Computed values

Calculations on CaSi2B2O8 (space group P-1, no. 2) with r²SCAN yield an electric field gradient V_zz at Ca of -2.12 ×10²¹ V/m², a Ca quadrupolar asymmetry parameter η_Q of 0.61, a modulus of the calcium nuclear quadrupole coupling e²Qq/h of 2.09 MHz and a max. NQR freq. (Ca) of 0.431 MHz. Calculations on Ti6Ni5Rh (space group C2/m, no. 12) with r²SCAN yield an electric field gradient V_zz at Rh of 6.12 ×10²¹ V/m² and a Rh quadrupolar asymmetry parameter η_Q of 0.82. Calculations on Rb2MgU2Se6 (space group C2/m, no. 12) with r²SCAN+rVV10 yield an electric field gradient V_zz at Rb of -5.08 ×10²¹ V/m², a Rb quadrupolar asymmetry parameter η_Q of 0.06, a modulus of the rubidium nuclear quadrupole coupling e²Qq/h of 16.4 MHz, a max. NQR freq. (Rb) of 8.20 MHz, an electric field gradient V_zz at Mg of -0.24 ×10²¹ V/m² and a Mg quadrupolar asymmetry parameter η_Q of 0.29. Calculations on Sr3Fe2GeO9 (space group P-3m1, no. 164) with r²SCAN+U yield an electric field gradient V_zz at Fe of 0.07 ×10²¹ V/m², a Fe quadrupolar asymmetry parameter η_Q of 0.00, an electric field gradient V_zz at Ge of 0.11 ×10²¹ V/m², a Ge quadrupolar asymmetry parameter η_Q of 0.00, a modulus of the germanium nuclear quadrupole coupling e²Qq/h of 0.508 MHz and a max. NQR freq. (Ge) of 0.085 MHz. With r²SCAN+rVV10, we obtain for Cs5CuO2Se (space group P4/mmm, no. 123) an electric field gradient V_zz at Cu of -10.9 ×10²¹ V/m², a Cu quadrupolar asymmetry parameter η_Q of 0.00, a modulus of the copper nuclear quadrupole coupling e²Qq/h of 57.8 MHz, a max. NQR freq. (Cu) of 28.9 MHz, an electric field gradient V_zz at O of 5.77 ×10²¹ V/m² and an O quadrupolar asymmetry parameter η_Q of 0.00. With r²SCAN+rVV10, we obtain for Fr4HgAs2 (space group R-3m, no. 166) an electric field gradient V_zz at As of 14.4 ×10²¹ V/m², an As quadrupolar asymmetry parameter η_Q of 0.00, a modulus of the arsenic nuclear quadrupole coupling e²Qq/h of 108 MHz and a max. NQR freq. (As) of 54.1 MHz. Calculations on LaCrSb3 (space group Pbcm, no. 57) with r²SCAN+rVV10 yield an electric field gradient V_zz at La of 2.96 ×10²¹ V/m², a La quadrupolar asymmetry parameter η_Q of 0.53, a modulus of the lanthanum nuclear quadrupole coupling e²Qq/h of 14.8 MHz, a max. NQR freq. (La) of 3.07 MHz, an electric field gradient V_zz at Cr of 0.48 ×10²¹ V/m² and a Cr quadrupolar asymmetry parameter η_Q of 0.53. Calculations on RbTiF4 (space group Cmcm, no. 63) with r²SCAN+U yield an electric field gradient V_zz at Rb of -3.75 ×10²¹ V/m², a Rb quadrupolar asymmetry parameter η_Q of 0.29, a modulus of the rubidium nuclear quadrupole coupling e²Qq/h of 12.1 MHz, a max. NQR freq. (Rb) of 6.14 MHz, an electric field gradient V_zz at Ti of 3.10 ×10²¹ V/m² and a Ti quadrupolar asymmetry parameter η_Q of 0.01. With r²SCAN, we obtain for Sr2Fe2OSe2F2 (space group I4/mmm, no. 139) an electric field gradient V_zz at Sr of 1.65 ×10²¹ V/m², a Sr quadrupolar asymmetry parameter η_Q of 0.00, a modulus of the strontium nuclear quadrupole coupling e²Qq/h of 12.2 MHz, a max. NQR freq. (Sr) of 2.03 MHz, an electric field gradient V_zz at Fe of 8.98 ×10²¹ V/m² and a Fe quadrupolar asymmetry parameter η_Q of 0.22. Calculations on Y6Ru5Zn (space group Immm) with r²SCAN yield an electric field gradient V_zz at Zn of 1.31 ×10²¹ V/m², a Zn quadrupolar asymmetry parameter η_Q of 0.14, a modulus of the zinc nuclear quadrupole coupling e²Qq/h of 3.86 MHz and a max. NQR freq. (Zn) of 1.15 MHz. With r²SCAN, we obtain for NaLiTa2Se4 (space group P-3m1) an electric field gradient V_zz at Na of -0.76 ×10²¹ V/m², a Na quadrupolar asymmetry parameter η_Q of 0.00, a modulus of the sodium nuclear quadrupole coupling e²Qq/h of 1.91 MHz, a max. NQR freq. (Na) of 0.956 MHz, an electric field gradient V_zz at Li of -0.048 ×10²¹ V/m² and a Li quadrupolar asymmetry parameter η_Q of 0.00. With r²SCAN+rVV10, we obtain for TlUO3Cl (space group P2_1/m, no. 11) an electric field gradient V_zz at Tl of 3.49 ×10²¹ V/m², a Tl quadrupolar asymmetry parameter η_Q of 0.44, an electric field gradient V_zz at U of 59.4 ×10²¹ V/m², a U quadrupolar asymmetry parameter η_Q of 0.93, an electric field gradient V_zz at Cl of -5.52 ×10²¹ V/m² and a Cl quadrupolar asymmetry parameter η_Q of 0.31. With r²SCAN+U, we obtain for CaMn2F6 (space group P42/mnm) an electric field gradient V_zz at Ca of 2.57 ×10²¹ V/m², a Ca quadrupolar asymmetry parameter η_Q of 0.14, a modulus of the calcium nuclear quadrupole coupling e²Qq/h of 2.53 MHz, a max. NQR freq. (Ca) of 0.542 MHz, an electric field gradient V_zz at Mn of 2.51 ×10²¹ V/m² and a Mn quadrupolar asymmetry parameter η_Q of 0.21. With r²SCAN, we obtain for Na6SeO6 (space group R-3, no. 148) an electric field gradient V_zz at Na of -2.60 ×10²¹ V/m², a Na quadrupolar asymmetry parameter η_Q of 0.51, a modulus of the sodium nuclear quadrupole coupling e²Qq/h of 6.53 MHz, a max. NQR freq. (Na) of 3.40 MHz, an electric field gradient V_zz at Se of 0.21 ×10²¹ V/m² and a Se quadrupolar asymmetry parameter η_Q of 0.00. Calculations on Sc2Rh3Zn (space group P-3m1, no. 164) with r²SCAN yield an electric field gradient V_zz at Sc of 0.77 ×10²¹ V/m², a Sc quadrupolar asymmetry parameter η_Q of 0.00, a modulus of the scandium nuclear quadrupole coupling e²Qq/h of 4.09 MHz, a max. NQR freq. (Sc) of 0.877 MHz, an electric field gradient V_zz at Zn of -0.98 ×10²¹ V/m² and a Zn quadrupolar asymmetry parameter η_Q of 0.00. With r²SCAN+rVV10, we obtain for La2CoGaBi (space group P4/mmm, no. 123) an electric field gradient V_zz at Bi of -12.8 ×10²¹ V/m², a Bi quadrupolar asymmetry parameter η_Q of 0.00, a modulus of the bismuth nuclear quadrupole coupling e²Qq/h of 131 MHz and a max. NQR freq. (Bi) of 21.8 MHz.